tetragonal MgAg₂GeTe₄ [I4̄2m, tetragonal]; hybrid DFT (HSE06); unit cell volume (16 atoms): 513.6 Å³
monoclinic MgB₅ [C2/m, monoclinic]; DFT (r2SCAN); conventional cell volume (24 atoms): 229.9 Å³; volume per atom: 9.580 Å³